r²SCAN run on Sc2AlN3 (P21/m) finished: conventional cell volume (12 atoms) = 124.4 Å³
PET-MAD-S 1.6 (machine-learned potential) run on SiGe5 (P21) finished: cell volume V (Z = 2) = 244.4 Å³, volume per atom = 20.36 Å³
r2SCAN+rVV10 run on Gd8O8Br3 (C2/m) finished: volume of the conventional unit cell = 750.9 Å³, number of formula units Z = 2
r2SCAN+rVV10 run on tetragonal TlInTe2 (I4/mcm) finished: unit cell volume = 527.4 Å³, number of formula units Z = 4, volume per atom = 32.96 Å³
MACE-MPA-0 (machine-learned potential) run on AlPtSr2 (R3m) finished: volume of the conventional unit cell (hexagonal axes, 12 atoms) = 407.9 Å³, volume per atom = 33.99 Å³
r²SCAN run on BaGe2Te3 (P-3m1) finished: unit-cell volume (Z = 1) = 192.6 Å³, volume per atom = 32.11 Å³
r2SCANh run on Ga3SiCN3 (Pm) finished: unit cell volume (Z = 1) = 87.60 Å³
MEAM (force field) run on Mn4FeNi3 (Fmm2) finished: unit cell volume = 378.6 Å³, number of atoms in the cell = 32
r²SCAN run on TiThO4 (I41/a) finished: cell volume (24 atoms) = 314.2 Å³
PET-MAD-S 1.6 (machine-learned potential) run on SnRu6Hf5 (Immm) finished: unit cell volume (Z = 2) = 402.0 Å³, volume per atom = 16.75 Å³
PET-OMat-S (machine-learned potential) run on IrRu2VO8 (Pm) finished: unit cell volume = 128.0 Å³, number of atoms in the cell = 12, volume per atom = 10.67 Å³
MS2 run on ZnNa2Ge2Se6 (I4/mcm) finished: cell volume V (Z = 4) = 1146 Å³
r²SCAN run on ReAuO4 (P3121) finished: unit-cell volume = 323.1 Å³, number of atoms in the cell = 18
GGA-PBEsol run on CuRhLa2Sb4 (P-4m2) finished: unit cell volume (Z = 1) = 194.8 Å³
r²SCAN run on Pt2PaGd (Pmmn) finished: unit-cell volume (8 atoms) = 174.6 Å³
HSE run on Sr3AsClBr2 (P4/mmm) finished: unit cell volume (Z = 1) = 239.8 Å³
r²SCAN run on Zr2NiS4 (C2/m) finished: cell volume (14 atoms) = 258.3 Å³, volume per atom = 18.45 Å³
r²SCAN run on Zn2La (Fd-3m) finished: unit cell volume (Z = 8) = 500.6 Å³, volume per atom = 20.86 Å³
SCAN run on SiO2 (I41/amd) finished: volume of the unit cell = 102.2 Å³, number of atoms in the cell = 12, volume per atom = 8.520 Å³
GGA-PBEsol run on PdCoGe (P4/nmm) finished: volume of the conventional unit cell (Z = 2) = 79.72 Å³, volume per atom = 13.29 Å³
r²SCAN run on ZnAuLaMg (Imm2) finished: conventional cell volume = 179.7 Å³, number of atoms in the cell = 8, volume per atom = 22.47 Å³
r2SCAN+D3(BJ) run on ZrTa2S2Se4 (P3m1) finished: volume of the unit cell (Z = 1) = 205.8 Å³, volume per atom = 22.86 Å³
r²SCAN run on UMnO4 (Pbcn) finished: cell volume V (24 atoms) = 300.2 Å³
r²SCAN run on Ir2LaP (P6222) finished: conventional cell volume (12 atoms) = 225.7 Å³